First-principles data

Task: estimate the DFT (r2SCAN) result for MgRhAl5 (P4/mmm).
Answer: 4d-projected electron count per Rh site in the occupied bands 8.6, occupied Rh 4d band centre relative to EF -3.64 eV, 3p-projected electron count per Al site in the occupied bands 2.3 and occupied Al 3p band centre relative to EF -3.87 eV